Calculated properties

monoclinic Bi2MgPtO6 (P21/c), temp. 600 K by r²SCAN -> Λ_median of heat-carrying phonons 19 nm, median phonon group velocity (heat-carrying modes) 2.3 km/s, thermal-conductivity-weighted median phonon lifetime 7.9 ps
hexagonal Ca2V3O8 (P63), temp. 300 K by r2SCAN+U -> Λ_median of heat-carrying phonons 13 nm, median phonon group velocity (heat-carrying modes) 2.9 km/s, thermal-conductivity-weighted median phonon lifetime 3.5 ps
rhombohedral NiSn(BO3)2 (R-3), temp. 300 K by r2SCAN+U -> Λ_median of heat-carrying phonons 66 nm, median phonon group velocity (heat-carrying modes) 4.0 km/s, thermal-conductivity-weighted median phonon lifetime 15 ps
YIn(PO4)2 (I-4m2), at 600 K by r²SCAN -> Λ_median of heat-carrying phonons 11 nm, median phonon group velocity (heat-carrying modes) 3.5 km/s, thermal-conductivity-weighted median phonon lifetime 2.9 ps